Calculations on Te6BrCl2 (space group Cm) with HSE06+D3 yield a unit cell volume of 1089 Å³, a number of formula units Z of 4 and a volume per atom of 30.24 Å³. Calculations on Ga3AlO6 (space group R3) with r2SCAN yield a unit cell volume (hexagonal axes) of 280.2 Å³ and a number of formula units Z of 3. Calculations on RbAu4In2 (space group I4/mcm) with PBEsol yield a cell volume of 644.9 Å³ and a number of formula units Z of 4. Calculations on Ge2BiSbS5 (space group R3m) with vdW-DF-cx yield a volume of the conventional unit cell (hexagonal axes) of 630.8 Å³ and a number of formula units Z of 3. With r2SCAN, we obtain for Sb2Se3 (space group P21/m) a unit cell volume (Z = 2) of 297.7 Å³. With SCAN+rVV10, we obtain for Ca2MgNAs (space group P4/mmm) a cell volume of 95.24 Å³, a number of formula units Z of 1 and a volume per atom of 19.05 Å³. With r2SCAN, we obtain for Ta3Re4Si (space group Pmmm) a volume of the conventional unit cell (8 atoms) of 124.1 Å³. Calculations on K2Ti4O9 (space group C2/m) with HSE06 yield a cell volume (60 atoms) of 801.8 Å³ and a volume per atom of 13.36 Å³. Calculations on CuIn6Sb2 (space group P-62m) with r2SCAN yield a volume of the unit cell of 229.6 Å³ and a number of atoms in the cell of 9. Calculations on Ga3P2As (space group P3m1) with PBEsol yield a volume of the unit cell of 125.5 Å³, a number of atoms in the cell of 6 and a volume per atom of 20.92 Å³. Calculations on CoNi2IrAl4 (space group Pmmm) with SevenNet-l3i5 (machine-learned potential) yield a unit cell volume (Z = 1) of 100.1 Å³. Calculations on CeHg2Cd (space group Fm-3m) with r2SCAN yield a cell volume V (Z = 4) of 395.5 Å³. With PBEsol, we obtain for BaCaLa (space group P4/nmm) a cell volume V of 260.8 Å³ and a number of atoms in the cell of 6. Calculations on Nb6NiAu (space group Pm-3) with HISS+SOC yield a volume of the conventional unit cell (8 atoms) of 134.7 Å³. With r2SCAN, we obtain for Na2Au2Sn (space group Fdd2) a unit cell volume of 972.8 Å³ and a number of atoms in the cell of 40. With PBE, we obtain for Ge2SnTiO6 (space group P4/mmm) a unit cell volume of 125.6 Å³ and a number of atoms in the cell of 10. Calculations on CeHf3O8 (space group P-1) with HSE06 yield a unit-cell volume (Z = 2) of 293.3 Å³. With PBEsol, we obtain for Cd3BN3 (space group P4/mmm) a unit cell volume of 92.22 Å³ and a number of formula units Z of 1. With optB88-vdW, we obtain for delafossite LuAgO2 (remark: doubtful: the cell isn't fully relaxed) a volume of the unit cell (hexagonal axes, 12 atoms) of 190.6 Å³. Calculations on CoMnV2O7 (space group C2) with PBEsol yield a volume of the conventional unit cell (Z = 2) of 257.9 Å³. With r2SCAN, we obtain for TaPt2 (space group Immm) a volume of the conventional unit cell (6 atoms) of 94.68 Å³ and a volume per atom of 15.78 Å³. With PBEsol, we obtain for LuNi2B2C (space group I4/mmm) a volume of the unit cell of 123.3 Å³ and a number of atoms in the cell of 12. With r2SCAN, we obtain for ZnInGa2 (space group P21/m) a cell volume V of 155.7 Å³ and a number of formula units Z of 2. With r²SCAN+D3(BJ)-ATM, we obtain for Ti2NbCN2 (space group I4mm) a unit cell volume of 121.0 Å³, a number of formula units Z of 2 and a volume per atom of 10.09 Å³.